Simulation summary

| formula | symmetry | theory | density [g/cm^3] | decomposition energy ΔEd (compound minus competing phases) [meV atom⁻¹] | energy of cohesion [eV/atom] |
|---|---|---|---|---|---|
| trigonal HgTaO₃ | P3̄1m | r²SCAN | 7.79 | 30 | 5.62 |